formula, symmetry, theory, unit cell volume [Å³], number of formula units Z, volume per atom [Å³]
orthorhombic Cu2NiO6Te, No. 73, r2SCAN+U, 870.4, 8, 10.88